First-principles data

Compound & Case & Functional & Threshold energy hν for an absorption coefficient of 1 per micron [eV] \\
\hline
elpasolite Cs2NaYF6 & gap: HSE06, wavelength: 193, thickness: 500 & r2SCAN+rVV10 with independent particles and HSE06's gap, where absorption reaches 1 per μm & 9.48 \\